Rb3Cd2SbO6 (space group C2/m) was studied in r2SCAN shifted to the HSE06 gap, where its refractive index at long wavelengths equals 1.88, its electronic permittivity equals 3.55, its refractive index at 589 nm equals 1.92, its birefringence at long wavelengths equals 0.062, its birefringence at 589 nm equals 0.069 and its Abbe number equals 30. Within r2SCAN shifted to the HSE06 gap, monoclinic Mg2Na3SbS6 (space group C2/m) is found to have a refractive index at long wavelengths of 2.30, an electronic permittivity of 5.28, a refractive index at 589 nm of 2.54, a birefringence at long wavelengths of 0.122, a birefringence at 589 nm of 0.250 and an onset of direct absorption at 1 per μm of 2.25 eV. half-Heusler PtScSb was studied in r2SCAN shifted to the HSE06 gap, where its refractive index at long wavelengths equals 3.88, its electronic permittivity equals 15.1, its refractive index at 589 nm equals 4.93, its onset of direct absorption at 1 per μm equals 1.33 eV, its calculated onset above band gap equals 0.38 eV and its onset of direct absorption at 10 per μm equals 1.68 eV. Within r2SCAN+U shifted to the HSE06 gap, trigonal MoAgNaCl6 (space group P-31c) is found to have a refractive index at long wavelengths of 2.04, an electronic permittivity of 4.18, a refractive index at 589 nm of 2.22, a birefringence at long wavelengths of 0.028, a birefringence at 589 nm of 0.140 and an onset of direct absorption at 1 per μm of 1.49 eV. Cm2S3 (space group Pnma) was studied in r2SCAN shifted to the HSE06 gap, where its refractive index at long wavelengths equals 2.80, its electronic permittivity equals 7.84, its refractive index at 589 nm equals 3.07, its birefringence at long wavelengths equals 0.025, its birefringence at 589 nm equals 0.103 and its onset of direct absorption at 1 per μm equals 1.63 eV. PbHCl3 (space group P-1) was studied in r2SCAN+rVV10 shifted to the HSE06 gap, where its refractive index at long wavelengths equals 1.91, its electronic permittivity equals 3.64, its refractive index at 589 nm equals 1.96, its birefringence at long wavelengths equals 0.133, its birefringence at 589 nm equals 0.146 and its Abbe number equals 24. Within r2SCAN shifted to the HSE06 gap, monoclinic FePSe (space group P2_1/c) is found to have a refractive index at long wavelengths of 4.32, an electronic permittivity of 18.7, a refractive index at 589 nm of 4.75, a birefringence at long wavelengths of 0.132, a birefringence at 589 nm of 0.774 and an onset of direct absorption at 1 per μm of 1.21 eV. Within r2SCAN+rVV10 shifted to the HSE06 gap, triclinic C15H12AgF3N4O3S (space group P-1) is found to have a refractive index at long wavelengths of 1.78, an electronic permittivity of 3.16, a refractive index at 589 nm of 1.84, a birefringence at long wavelengths of 0.432, a birefringence at 589 nm of 0.527 and a Abbe number of 15. Within r2SCAN shifted to the HSE06 gap, monoclinic IrCoRbS3 (space group P2_1/m) is found to have a refractive index at long wavelengths of 2.66, an electronic permittivity of 7.05, a refractive index at 589 nm of 3.10, a birefringence at long wavelengths of 0.610, a birefringence at 589 nm of 1.212 and an onset of direct absorption at 1 per μm of 2.16 eV. Within r2SCAN+rVV10 shifted to the HSE06 gap, orthorhombic Al2PbSe2S2 (space group Cccm) is found to have a refractive index at long wavelengths of 2.58, an electronic permittivity of 6.66, a refractive index at 589 nm of 2.78, a birefringence at long wavelengths of 0.118, a birefringence at 589 nm of 0.193 and a Abbe number of 10. cubic V2Sc2O7 (space group Fd-3m) was studied in r2SCAN+U shifted to the HSE06 gap, where its refractive index at long wavelengths equals 2.36, its electronic permittivity equals 5.57, its refractive index at 589 nm equals 2.49, its onset of direct absorption at 1 per μm equals 2.75 eV, its calculated onset above band gap equals 0.59 eV and its onset of direct absorption at 10 per μm equals 2.94 eV. triclinic MgFeVP4O14 (space group P1) was studied in r2SCAN+U shifted to the HSE06 gap, where its refractive index at long wavelengths equals 1.69, its electronic permittivity equals 2.87, its refractive index at 589 nm equals 1.74, its birefringence at long wavelengths equals 0.062, its birefringence at 589 nm equals 0.079 and its onset of direct absorption at 1 per μm equals 2.45 eV.